First-principles data

Within r²SCAN, LaGd3O4Cl4 [Amm2] is found to have a net magnetic moment of 7.00 μB/formula unit.
Within r²SCAN, Rh4Co [C2/m] (remark: another spin order may be lower) is found to have a net magnetic moment of 2.44 μB per formula unit.
Within r²SCAN, Ti3Mo2Zn [P4/mmm] is found to have a total magnetization per formula unit of 0.00 μ_B.
MnNi6 [C2/m] was studied in r²SCAN (remark: another spin order may be lower), where its total spin moment equals 7.55 μB/formula unit.
Sc2WN4 [Pbam] was studied in r²SCAN, where its net moment equals 0.00 μB/formula unit.
LuCu7O12 [Im-3] was studied in r²SCAN, where its net moment equals 0.00 μB/formula unit.
Sc3SiN2 [P6_3/mmc] was studied in r²SCAN+rVV10, where its net moment equals 0.00 μB/formula unit.
Ta6Nb2C5As4 [P2/m] was studied in r²SCAN, where its total magnetization per formula unit equals 0.00 μ_B.
Within LDA, TiReS2Te2 [P-6m2] is found to have a net moment of 0.11 μB/formula unit.
Ni2RhIr2 [P-3m1] was studied in r²SCAN, where its magnetic moment per formula unit equals 1.6 μB.
La3AgIn2 [P-3m1] was studied in r²SCAN, where its total spin moment equals 0.80 μB/formula unit.
Within r²SCAN, TaOsP [Pnma] is found to have a total spin moment of 0.00 μB per formula unit.
Within BLYP, Ti2Co3Al [P4/mmm] (remark: another spin order may be lower) is found to have a net magnetic moment of 1.44 μB per formula unit.
Within r²SCAN+rVV10, K4H3(BH4) [R3m] is found to have a total spin moment per formula unit of 0.00 μB.
Ba3Co2FeO8 [P21/m] was studied in r²SCAN+U, where its magnetic moment equals 0.00 μB per formula unit.
Within r²SCAN, Rb2In3Re5O20 [C2] is found to have a net magnetic moment of 0.00 μB per formula unit.